Computed values

Calculations on rorisite (CaFCl) (P4/nmm) (at 4 gigapascals) with GGA-PBEsol yield a lowest zone-center optical phonon frequency (negative if imaginary) of 156.8 cm^-1, a directionally averaged lattice thermal conductivity κ<sub>L</sub> at 300 K of 5.531 W/m·K, a phonon thermal conductivity κ<sub>ph</sub> in the plane normal to c at 300 K of 6.365 W/m·K, a c-axis lattice thermal conductivity at 300 K of 3.863 W/m·K and an average lattice thermal conductivity of the isotopically pure crystal at 300 K of 5.644 W/m·K. Calculations on BeCoSiO<sub>4</sub> (I2<sub>1</sub>2<sub>1</sub>2<sub>1</sub>) with r²SCAN+U yield a density of 3.98 g/cm³ and an E<sub>compound</sub> − E<sub>competing</sub> phases of 73 meV per atom. With r²SCAN+rVV10, we obtain for Ba2MgH6 (P-3m1) a magnetic moment per atom of 0.00 μ_B/atom. Calculations on rock-salt RbI (Fm-3m) with HSE yield a calculated minimum direct energy gap of 4.839 eV. Experimentally, it has a band gap of 6.1 eV (rocksalt). Calculations on WNb (Pm-3m) (same cell size and shape as WMo) with GGA-PBEsol yield a mean nearest-neighbour distance of 2.721 angstrom and an average Nb-site bond length (8 nearest neighbors) of 2.721 angstrom. With r²SCAN, we obtain for Cm<sub>2</sub>RuSi<sub>3</sub> (Fmmm) a maximum on-site magnetic moment of 6.85 μB, a μ_0M_s of 0.00 T, an abs(P(E<sub>F</sub>)) of 0.0 % and an energy of the lowest non-ferromagnetic order relative to the ferromagnetic state of -21 meV per magnetic atom. Calculations on Cs<sub>2</sub>SnF<sub>6</sub> (P-3m1) with r²SCAN yield a density of 4.78 g/cm³ and an atomization energy per atom of 4.12 eV atom⁻¹. With r²SCAN+rVV10, we obtain for Cs<sub>6</sub>BiH<sub>2</sub>I (Imm2) a density of 4.52 g/cm³ and an atomization energy per atom of 2.02 eV atom⁻¹. With AM05, we obtain for CdSe (Fm-3m) a Fermi-surface average of v<sub>F</sub> of 4.311 10⁵ m/s and an energy relative to wurtzite of 131.7 meV per atom. Calculations on Pb<sub>2</sub>HgWO<sub>6</sub> (P-1) with r²SCAN yield a density of 8.66 g/cm³, an E<sub>compound</sub> − E<sub>competing</sub> phases of 4 meV per atom and an atomization energy per atom of 4.69 eV atom⁻¹. Calculations on TiMo<sub>2</sub>C<sub>2</sub> (Pbcn) with r²SCAN yield an incompressibility of 263 GPa. Calculations on LiCaP (Pnma) with r²SCAN+rVV10 yield a low-frequency dielectric constant of 16.1.